Computed values

Bi₂In₂Sr (P6₃/mmc) / r2SCAN+rVV10 / DOS at EF with SOC: 0.06 per eV per atom
AgMnIrO6 (P-31c) / DFT (r2SCAN) / theoretical Eg (with SOC): 0.00 eV
AlRuZr₄C₂ (P-6m2) / DFT-PBEsol / lowest Γ-point phonon frequency excluding acoustic modes (imaginary reported as negative): 61.58 cm^-1
InScCs₂I₄Br₂ (P-1) / DFT (r2SCAN) / lowest Γ-point phonon frequency excluding acoustic modes (imaginary reported as negative): 15.96 cm^-1 / mean electronic dielectric constant ε∞: 4.102 / zero-frequency electronic refractive index (directional average): 2.025
Fe(BC₄N₄)₂·2H₂O (I-42d) / hybrid DFT (HSE06) / theoretical bandgap: 3.51 eV
TiMoReS6 (Cm), at 3 GPa / HISS / theoretical bandgap: 0.00 eV
Y₂O₂Te (yttrium oxytelluride) (I4/mmm) / DFT (r2SCAN) / Fröhlich polaron constant α of conduction electrons: 3.69 / electron polaron binding energy Ep: 139 meV / effective mass of the electron polaron: 4.8 m_e / αh: 2.08 / polaronic binding energy of a hole: 75 meV / polaronic hole mass: 0.90 m_e
V2Te2O7F2 (P-1) / r2SCAN+U+rVV10 / rms vibrational amplitude of vanadium along a single axis at T = 0 K: 0.040 Å / rms vibrational amplitude of tellurium along a single axis at T = 0 K: 0.035 Å / rms vibrational amplitude of oxygen along a single axis at T = 0 K: 0.063 Å / rms vibrational amplitude of fluorine along a single axis at T = 0 K: 0.061 Å